Simulation summary

* Cd2Ge [Fm-3m]: revTPSS unit cell volume 265.6 Å³, number of formula units Z 4
* ZrTi3N2 [Amm2]: DFT (PBEsol) unit cell volume (12 atoms) 155.4 Å³
* TaP [I41md]: r2SCAN+rVV10 unit cell volume (Z = 4) 125.0 Å³
* O5 Pt1 Sc1 Tm1 [P3m1]: r2SCAN meta-GGA unit cell volume 380.5 Å³, number of atoms in the cell 32
* As1 B4 In1 Sb4 [R3m]: DFT (PBEsol) unit cell volume (hexagonal axes, 30 atoms) 591.6 Å³
* Na3FeO4 [P2/c]: r2SCAN+U unit cell volume 175.7 Å³, number of formula units Z 2
* Cu1 Fe1 O4 Rb2 [I-4]: DFT (PBE) unit cell volume (16 atoms) 270.2 Å³
* Al1 As1 In3 Sb3 [Cm]: r2SCAN-L unit cell volume 511.3 Å³, number of formula units Z 2, volume per atom 31.95 Å³
* Ge1 Hg1 Te2 [R-3m]: DFT (PBE) unit cell volume (hexagonal axes, 12 atoms) 335.2 Å³
* Ir1 Sc2 Zn1 [Fm-3m]: PET-OMat-S (machine-learned potential) unit cell volume (16 atoms) 282.0 Å³
* Ag1 Ba1 Ta1 [P-3m1]: r2SCAN meta-GGA unit cell volume 2600 Å³, number of formula units Z 26, volume per atom 33.33 Å³
* Pd1 Ti4 [I4/mmm]: DFT (PBEsol) unit cell volume (10 atoms) 159.6 Å³
* MgV2F12 [R-3]: r2SCAN+U+rVV10 unit cell volume (hexagonal axes, 45 atoms) 537.8 Å³
* CoNiCu [I4mm]: EAM (force field) unit cell volume 67.61 Å³, number of formula units Z 2, volume per atom 11.27 Å³
* Mg4 Pb1 Se1 Te4 [I4/mmm]: vdW-DF-cx unit cell volume (Z = 2) 532.4 Å³
* Ta3Sn [Pm-3n]: DFT (PBEsol) unit cell volume 145.6 Å³, number of atoms in the cell 8
* NiCu2 [Immm]: r2SCAN meta-GGA unit cell volume (6 atoms) 66.18 Å³, volume per atom 11.03 Å³
* N1 Nb1 Ti1 [P4/nmm]: r2SCAN meta-GGA unit cell volume (Z = 2) 77.99 Å³
* Al3 Cu1 Sc2 [P-6m2]: HSE06 hybrid DFT unit cell volume 106.7 Å³, number of atoms in the cell 6, volume per atom 17.78 Å³
* Mo2 Pd3 [Cmcm]: EAM (force field) unit cell volume (20 atoms) 322.1 Å³, volume per atom 16.11 Å³
* Pt1 Rh1 Ru4 [P-6m2]: DFT (PBEsol) unit cell volume 81.96 Å³, number of formula units Z 1
* Co2 Mg6 Ni3 Rh1 [Immm]: DFT (PBEsol) unit cell volume 327.5 Å³, number of atoms in the cell 24, volume per atom 13.64 Å³
* Rb2 Se1 Sn1 Te1 [P2_1/m]: r2SCAN meta-GGA unit cell volume 431.2 Å³, number of formula units Z 2
* Bi1 La1 S3 [P2_1/c]: r2SCAN+rVV10 unit cell volume 519.2 Å³, number of atoms in the cell 20
* C2 Hf1 Si1 [P-4m2]: DFT (PBEsol) unit cell volume (Z = 1) 51.78 Å³
* Fe1 Tc2 [I4/mmm]: OFR2 unit cell volume 79.92 Å³, number of formula units Z 2, volume per atom 13.32 Å³
* CuAuSn [I4/mmm]: DFT (PBEsol) unit cell volume (12 atoms) 212.8 Å³, volume per atom 17.74 Å³
* copper titanate [Cc]: r2SCAN+U unit cell volume 205.4 Å³, number of atoms in the cell 20
* TlCaSCl [R3m]: r2SCAN+rVV10 unit cell volume (hexagonal axes) 329.5 Å³, number of atoms in the cell 12
* In1 N5 Si1 Zr2 [Cm]: r2SCAN meta-GGA unit cell volume 666.9 Å³, number of formula units Z 6, volume per atom 12.35 Å³
* B7 Os6 Pt1 [P-6m2]: r2SCAN meta-GGA unit cell volume (14 atoms) 146.4 Å³
* Cr1 S7 Sb3 Se1 [R3m]: rev-vdW-DF2 unit cell volume (hexagonal axes) 819.8 Å³, number of atoms in the cell 36